Simulation summary

r2SCAN run on BaOsF6 (space group R-3) finished: saturation magnetic polarisation J_s = 0.20 T
r2SCAN+rVV10 run on BiSn4SbTe2 (space group P2/m, No. 10) finished: number of electrons in occupied 5s states per Sn atom = 1.7, DOS-weighted average of E − E_F over occupied Sn 5s states = -6.57 eV, number of electrons in occupied 5p states per Sn atom = 2.2, number of electrons in occupied 6s states per Bi atom = 1.7, DOS-weighted average of E − E_F over occupied Bi 6s states = -10.88 eV, number of electrons in occupied 6p states per Bi atom = 3.3
r2SCAN + SOC run on barium silver indium selenide (BaAgInSe3) (space group P21/m, No. 11), p-type carriers (remark: The undoped crystal's own electrons and holes change the coefficient by 10 μV/K or more up to 10¹⁸ per cm³ at 900 K, and the second set's often at heavier doping and lower temperature too. Those values hang on the gap, and on giving electrons and holes the same relaxation time. r2SCAN usually makes a gap too narrow. HSE06 gives these bands a gap of 1.30 eV) finished: absolute Seebeck coefficient S(T = 900 K) at doping level N = 1e+18 cm⁻³ = 482 uV/K, absolute Seebeck coefficient S(T = 900 K) at doping level N = 1e+19 cm⁻³ = 455 uV/K, absolute Seebeck coefficient S(T = 900 K) at doping level N = 1e+20 cm⁻³ = 260 uV/K, absolute Seebeck coefficient S(T = 900 K) at doping level N = 1e+21 cm⁻³ = 69 uV/K
r2SCAN+rVV10 run on potassium aluminum sulfide (K3AlS3) (space group C2/m, No. 12) finished: mean K Bader volume = 22.3 Å³, mean Al Bader volume = 5.2 Å³, mean S Bader volume = 40.2 Å³
PBEsol run on bismuth gallium oxide (BiGaO3) (space group R3c, No. 161) finished: lowest zone-center optical phonon frequency (negative if imaginary) = 86.61 cm^-1, lattice thermal conductivity at 300 K, averaged over x, y and z = 4.474 W m-1 K-1, phonon thermal conductivity κ_ph in the plane normal to c at 300 K = 4.283 W m-1 K-1, lattice thermal conductivity (κ_xx + κ_yy + κ_zz)/3 at 300 K with one isotope per element = 4.477 W m-1 K-1
r2SCAN+rVV10 run on ordered Ba1.5Sr0.5Cu (space group C2/m, No. 12) finished: mean Ba Bader volume = 48.9 Å³, mean Sr Bader volume = 44.8 Å³, mean Cu Bader volume = 32.5 Å³
r2SCAN+rVV10 run on silver scandium chloride (Ag2ScCl7) (space group P-1, No. 2) finished: maximum local magnetic moment = 0.40 μB, saturation magnetic polarisation J_s = 0.00 T
r2SCAN run on strontium manganese rhodium arsenide (Sr2MnRh4As3) (space group P-4m2, No. 115) finished: formation enthalpy = -0.8 eV/atom